* AgCd2AlTe4 (I-42m, tetragonal), (101) facet, half a layer of Ag termination above Te, from the bulk band edges: HSE06 surface ionization potential (IP) 5.67 eV
* Cu2NiPS4 (I-4, tetragonal): r²SCAN energy above the convex hull 82 meV atom⁻¹, atomization energy per atom 3.78 eV per atom, crystallographic density Dx 4.22 g/cm3
* LaAg3P2S8 (C2/c, monoclinic): r²SCAN 44 component of the elastic stiffness tensor in Voigt notation 14.5 GPa, 55 component of the elastic stiffness tensor in Voigt notation 15.0 GPa, 66 component of the elastic stiffness tensor in Voigt notation 9.0 GPa, 15 component of the elastic stiffness tensor in Voigt notation -1.8 GPa, 25 component of the elastic stiffness tensor in Voigt notation -4.4 GPa, 35 component of the elastic stiffness tensor in Voigt notation 1.5 GPa
* MgZn2N2 (P-3m1, trigonal), zinc on the nitrogen site (Zn_N): r2SCAN with HSE06 band edges (remark: further charges may be stable) E_ZPL (hole capture, initial charge +2) 1.09 eV, lattice relaxation energy for hole capture by the +2 charge state 0.48 eV, ⟨ħω⟩ (h⁺ capture, initial q = +2) 40 meV, lower bound on the HR factor for hole capture at charge +2 12.0, classical activation energy for non-radiative capture of a hole by the defect with charge +2 0.19 eV, luminescence band maximum for radiative capture of a hole by the defect with charge +2 0.61 eV
* YAuZn (Pnma, orthorhombic): r²SCAN E_f -0.75 eV per atom
* Ta2NiAl3 (R-3m): r²SCAN computed E_gap with SO coupling 0.00 eV
* Pt2NiGa (P4/mmm, tetragonal), substitutional aluminum on the gallium site (Al_Ga), 1 in 8: PBEsol (remark: doubtful: the cells may be in different spin or electronic states, so their differences needn't come from the stated change) total spin moment per cell 3.585 μB
* CsRh10Al8Te2 (Amm2, orthorhombic): r²SCAN volume per atom 17.3 Å3/atom
* Rb2KZnF6 (I4/m, tetragonal): r²SCAN site-resolved magnetic moment (Zn) 0.28 μB
* TiAgZn2 (Fm-3m): PET-OMat-S (machine-learned potential) lowest optical phonon frequency at Γ (imaginary shown as negative) 138.6 cm⁻¹
* Ca9Mn2N8 (Cm, monoclinic): r²SCAN energy above the convex hull 84 meV atom⁻¹, atomization energy per atom 4.29 eV per atom, crystallographic density Dx 3.01 g/cm3
* Ba3Sc2NpO9 (P-3m1): r2SCAN+U volume per atom 14.8 Å3/atom
* Ca6MoO8 (I4/mmm, tetragonal), (110) facet, Ca2MoO4 termination above O, from the bulk band edges: HSE06 conduction band minimum below the vacuum level 1.39 eV
* Sn3As2Te2S4 (R-3m, rhombohedral), hole carriers: HSE06 with spin–orbit coupling thermopower at 900 K for a doping level of 1e+18 cm⁻³ 40 μV/K, thermopower at 900 K for a doping level of 1e+19 cm⁻³ 112 μV/K, thermopower at 900 K for a doping level of 1e+20 cm⁻³ 216 μV/K, thermopower at 900 K for a doping level of 1e+21 cm⁻³ 81 μV/K
* C12H18N4 (P21/c): r2SCAN+rVV10 average atomic basin volume of carbon from Bader analysis 10.5 Å3, average atomic basin volume of hydrogen from Bader analysis 6.6 Å3, average atomic basin volume of nitrogen from Bader analysis 10.0 Å3
* HfCu4Si2 (P4_2/mnm, tetragonal): r²SCAN magnetization M 0.00 Bohr magnetons per atom
* Ti2CrIr (P4/mmm, tetragonal): r²SCAN absolute value of the nuclear quadrupole coupling constant of chromium 14.9 MHz, maximum chromium nuclear quadrupole resonance (NQR) frequency 7.46 MHz
* MgAg2ZnGa2 (P2_1/m, monoclinic): r²SCAN CIELAB lightness 87, color coordinate a* -1, colour coordinate b* -1, CIELAB chroma C* 2
* Ta4NbWC3 (P3m1): r²SCAN crystallographic density Dx 14.05 g/cm3, average nearest-neighbour interatomic distance 2.173 angstrom, length of lattice vector a 3.105 angstrom, lattice parameter c 14.68 angstrom, ⟨d⟩ from the W site to its 3 NNs 2.136 angstrom
* cubic ZrMo2(110)/orthorhombic Ca2Si(011) stack: r2SCAN+rVV10 (remark: this method failed a lab check: work of separation) ideal work of separation (W_sep) 2.50 J/m2
* MgAuZn2Se4 (I-42m, tetragonal): PET-OMAD-S (machine-learned potential) (remark: doubtful: the cell is unstable against strain in DFT) bulk modulus B 59 GPa
* TiVC (P3m1): r²SCAN bare intraband plasma frequency ħω_p 3.14 eV, lowest of the three principal unscreened plasma energies 2.69 eV, lowest plasmon energy ħω_pl 17.69 eV, solar absorptance αs (opaque) 47 %, visible light transmittance of a 10 nm film 22 %, hyperbolic window width 0.00 eV
* Nb2PtSe4S2 (C2/m, monoclinic): r2SCAN+rVV10 11 component of the elastic stiffness tensor in Voigt notation 40.0 GPa, 12 component of the elastic stiffness tensor in Voigt notation 12.2 GPa, 13 component of the elastic stiffness tensor in Voigt notation 19.6 GPa, 22 component of the elastic stiffness tensor in Voigt notation 150 GPa, 23 component of the elastic stiffness tensor in Voigt notation 27.6 GPa, 33 component of the elastic stiffness tensor in Voigt notation 150 GPa
* Ni6ZnGa5 (P-3m1), slab: large: r²SCAN (remark: −1.30 eV on another face) E_ads(Cl) from r2SCAN -1.01 eV